When Ni<sub>3</sub>RhSi<sub>8</sub> in Pm-3m is calculated with PET-OMAD-S (machine-learned potential), the VRH shear modulus G is 55.77 GPa, the E<sub>VRH</sub> is 149.5 GPa, the highest zone-center phonon frequency of the computed cell is 440.5 cm^-1, the mixing energy relative to NiSi<sub>2</sub> and RhSi<sub>2</sub> in the Fm-3m structure is -21.55 meV per atom, the ν<sub>VRH</sub> is 0.340 and the v<sub>L</sub> (polycrystal) is 6.674 km s⁻¹.

When Tl<sub>3</sub>ClBr<sub>2</sub> in P-3m1 is calculated with MACE-MPA-0 (machine-learned potential), the VRH shear modulus G is 5.61 GPa, the E<sub>VRH</sub> is 15.25 GPa, the C11 is 25.05 GPa, the C12 is 12.84 GPa, the C13 is 15.95 GPa and the C33 is 23.63 GPa.

When Sc<sub>2</sub>HfIr<sub>2</sub> in P-3m1 is calculated with PET-MAD-S 1.6 (machine-learned potential), the VRH shear modulus G is 46.10 GPa, the E<sub>VRH</sub> is 123.5 GPa, the C11 is 200.1 GPa, the C12 is 98.91 GPa, the C13 is 101.4 GPa and the C33 is 158.3 GPa.

When Cu<sub>2</sub>SnSeTe<sub>2</sub> in Cmc2<sub>1</sub> is calculated with SevenNet-0 (machine-learned potential), the VRH shear modulus G is 8.87 GPa, the E<sub>VRH</sub> is 24.94 GPa, the ν<sub>VRH</sub> is 0.406, the v<sub>L</sub> (polycrystal) is 3.117 km s⁻¹, the aggregate shear-wave velocity V<sub>S</sub> is 1.239 km s⁻¹ and the Debye temperature (elastic) is 138.0 K.

We ran SevenNet-l3i5 (machine-learned potential) on GaAl<sub>2</sub>BSb<sub>4</sub> in Pm and found that its VRH shear modulus G is 21.54 GPa, its E<sub>VRH</sub> is 56.82 GPa, its highest zone-center phonon frequency of the computed cell is 420.7 cm^-1, its mixing energy relative to GaAl<sub>3</sub>Sb<sub>4</sub> and GaB<sub>3</sub>Sb<sub>4</sub> in the Pmm2 structure is 54.13 meV per atom, its ν<sub>VRH</sub> is 0.319 and its H<sub>V</sub> (empirical estimate) is 3.252 GPa.

When Hf<sub>3</sub>Zr<sub>2</sub>S<sub>6</sub>Se<sub>4</sub> in P3m1 is calculated with rVV10, the VRH shear modulus G is 24.02 GPa, the E<sub>VRH</sub> is 59.51 GPa, the C11 is 125.7 GPa, the C12 is 26.22 GPa and the C13 is 11.20 GPa.

When NbTaW4 in Cmmm is calculated with PET-OMAD-S (machine-learned potential), the VRH shear modulus G is 91.93 GPa, the E<sub>VRH</sub> is 245.2 GPa, the ν<sub>VRH</sub> is 0.334, the v<sub>L</sub> (polycrystal) is 4.635 km s⁻¹, the aggregate shear-wave velocity V<sub>S</sub> is 2.316 km s⁻¹ and the Debye temperature (elastic) is 305.1 K.

We ran PET-OMAD-S (machine-learned potential) on CuGe<sub>2</sub>P<sub>3</sub> in Imm2 and found that its VRH shear modulus G is 40.62 GPa, its E<sub>VRH</sub> is 105.5 GPa, its ν<sub>VRH</sub> is 0.298, its v<sub>L</sub> (polycrystal) is 5.666 km s⁻¹, its aggregate shear-wave velocity V<sub>S</sub> is 3.037 km s⁻¹ and its Debye temperature (elastic) is 378.7 K. As measured, CuGe2P3 (sphalerite, F-43m) has a Debye temperature of 710 K (calorimetric, high-temperature limit, approximate, from heat capacity at 180-550 K, heat flow calorimetry).